Calculated properties

Within r2SCAN, the Ba-Mg-Zn compound Ba3Mg9Zn2 (space group Immm) is found to have a Ba 5d projected DOS at the Fermi level (states/eV per Ba atom) of 1.22 and a Zn 3d projected DOS at the Fermi level (states/eV per Zn atom) of 0.004.

lanthanum silver oxysulfide (LaAgOS) (space group P4bm) was studied in r2SCAN, where its energy above the ground-state hull equals 0.0 meV atom⁻¹, its cohesion energy equals 5.38 eV atom⁻¹ and its mass density equals 6.44 g/cm3. Experimentally, LaAgOS (P4/nmm) has a density of 6.3 g/cm³ (directly measured, not from X-ray cell, measured density).